DFT (PBEsol) gives Ge₃Si (Pmma) a cell volume V of 175.7 Å³ and a number of formula units Z of 2. r2SCAN+U gives V4WO9 (P-1) a cell volume V (Z = 2) of 351.4 Å³. DFT (r2SCAN) gives Sc₂FeC₂ (C2/m) a cell volume V of 266.6 Å³ and a number of atoms in the cell of 20. DFT (r2SCAN) predicts that Ge₂C (C2/m) has a cell volume V of 1416 Å³, a number of atoms in the cell of 72 and a volume per atom of 19.67 Å³. DFT (PBEsol) gives KTlLiRhF₆ (F-43m) a cell volume V (Z = 4) of 536.4 Å³. DFT (PBE) predicts that Al₄Sb₃P (P-43m) has a cell volume V (8 atoms) of 220.9 Å³. SevenNet-l3i5 (machine-learned potential) gives NbSiC2 (P63mc) a cell volume V of 98.80 Å³ and a number of formula units Z of 2. hybrid DFT (HSE06) gives AgAl₆ (C2/m) a cell volume V of 231.4 Å³, a number of atoms in the cell of 14 and a volume per atom of 16.53 Å³. hybrid DFT (HSE06) gives ScAlCO (R-3m) a cell volume V (hexagonal axes) of 277.2 Å³ and a number of formula units Z of 6. DFT (r2SCAN) gives Sr₃AlN₃ (P6₃/m) a cell volume V of 268.8 Å³ and a number of atoms in the cell of 14. DFT (r2SCAN) gives Ti5Al2Sn (I4/mcm) a cell volume V of 562.2 Å³, a number of atoms in the cell of 32 and a volume per atom of 17.57 Å³. hybrid DFT (HSE06) gives PtPdAgIn (Pmmm) a cell volume V (Z = 1) of 66.70 Å³. DFT (r2SCAN) predicts that Zn4Se2TeS (I-42m) has a cell volume V (16 atoms) of 371.5 Å³ and a volume per atom of 23.22 Å³. DFT (r2SCAN) gives LiPt₇ (Fm-3m) a cell volume V (Z = 4) of 473.9 Å³. DFT (r2SCAN) predicts that ScZr₂C₃ (C2/m) has a cell volume V of 311.5 Å³ and a number of formula units Z of 4. DFT (r2SCAN) predicts that CsRh4GeSiAs (Pmmm) has a cell volume V (Z = 6) of 992.6 Å³ and a volume per atom of 20.68 Å³. hybrid DFT (HSE06) gives potassium thioarsenate (I-43m) a cell volume V of 462.1 Å³ and a number of atoms in the cell of 16. DFT (r2SCAN) gives Lu₃Si₅H (P-62m) a cell volume V of 150.7 Å³, a number of atoms in the cell of 9 and a volume per atom of 16.74 Å³. DFT (PBEsol) predicts that AuBiO₂ (C2/m) has a cell volume V (Z = 4) of 283.3 Å³. rev-vdW-DF2 gives Tl₂SiS₃ (P-1) a cell volume V (Z = 2) of 316.2 Å³ and a volume per atom of 26.35 Å³. PET-OMat-S (machine-learned potential) predicts that marcasite-type OsAs₂ has a cell volume V of 104.5 Å³ and a number of atoms in the cell of 6. DFT (PBEsol) predicts that zinc germanium nitride (P3m1) has a cell volume V (Z = 1) of 46.62 Å³ and a volume per atom of 11.66 Å³. N12 predicts that Ni2B (P-62m) has a cell volume V (Z = 3) of 78.73 Å³. r2SCAN+SOC gives BaPt₄Al₄ (I4/m) a cell volume V (Z = 2) of 354.3 Å³. PBE+D3(BJ) gives Zr₃S₂Se₄ (C2/m) a cell volume V (18 atoms) of 425.1 Å³. DFT (PBEsol) gives Y6FeBi2 (P-62m) a cell volume V of 241.4 Å³, a number of formula units Z of 1 and a volume per atom of 26.82 Å³. r2SCAN+D3(BJ) predicts that C4H4I2 (P-1) has a cell volume V of 330.3 Å³ and a number of formula units Z of 2. DFT (r2SCAN) gives In5AlAs3PSb2 (Pm) a cell volume V of 350.8 Å³, a number of atoms in the cell of 12 and a volume per atom of 29.24 Å³. RPBE predicts that strontium gallate (P2₁/c) has a cell volume V of 867.4 Å³, a number of atoms in the cell of 56 and a volume per atom of 15.49 Å³. MACE-MPA-0+D3(BJ) (machine-learned potential) predicts that WMoS₃Se (Cm) has a cell volume V of 221.0 Å³ and a number of atoms in the cell of 12. DFT (PBEsol) predicts that Sr₂HfZrO₆ (I4/m) has a cell volume V of 271.8 Å³ and a number of formula units Z of 2. TPSS predicts that AlPtCu4 (F-43m) has a cell volume V of 303.5 Å³, a number of atoms in the cell of 24 and a volume per atom of 12.65 Å³.